DFT results

At the r2SCAN+U level, Rb2AlPu3O12 [C2/m] shows a volume of the conventional unit cell of 592.2 Å³ and a number of formula units Z of 2.
According to PBE, MgMn4O8 [#216] has a volume of the conventional unit cell (52 atoms) of 557.1 Å³ and a volume per atom of 10.71 Å³.
At the PBE level, NbSi6TaV [#3] shows a volume of the conventional unit cell (9 atoms) of 127.1 Å³.
At the optB88-vdW level, AgAlCu2 [#160] shows a volume of the conventional unit cell (hexagonal axes, 24 atoms) of 343.1 Å³.
According to PBEsol+D3(BJ), Cd3Hg5Te8 [#160] has a volume of the conventional unit cell (hexagonal axes) of 1610 Å³ and a number of formula units Z of 3.
According to PBEsol, CuLiSc2Se4 [#121] has a volume of the conventional unit cell of 391.7 Å³, a number of formula units Z of 2 and a volume per atom of 24.48 Å³.
According to r2SCAN+U, CuMnNiO4 [#74] has a volume of the conventional unit cell (Z = 4) of 284.8 Å³.
According to r2SCAN, PdSiV6 [#200] has a volume of the conventional unit cell of 106.1 Å³ and a number of atoms in the cell of 8.
At the TM level, MoB2 (molybdenum diboride) [#59] shows a volume of the conventional unit cell (Z = 2) of 56.51 Å³.
At the PW91 level, rock-salt LaP [Fm-3m] shows a volume of the conventional unit cell (8 atoms) of 223.2 Å³.
At the MACE-MPA-0 (machine-learned potential) level, GaTa2 [#194] shows a volume of the conventional unit cell (6 atoms) of 101.9 Å³.
According to AM05, CdMnS2 [Cm] has a volume of the conventional unit cell (8 atoms) of 180.8 Å³.
At the MACE-MPA-0 (machine-learned potential) level, Al2LaO6Sc [#164] shows a volume of the conventional unit cell of 120.1 Å³ and a number of formula units Z of 1.
At the r2SCAN level, ordered Sn0.5Ge0.5 [#44] shows a volume of the conventional unit cell of 346.0 Å³, a number of atoms in the cell of 12 and a volume per atom of 28.84 Å³.
At the HSE06 level, HfLi2Na2O2S2 [#12] shows a volume of the conventional unit cell of 266.9 Å³ and a number of atoms in the cell of 18.
According to RPBE, triclinic silver dimolybdate (remark: it relaxed far from the starting structure) has a volume of the conventional unit cell of 549.8 Å³ and a number of atoms in the cell of 22.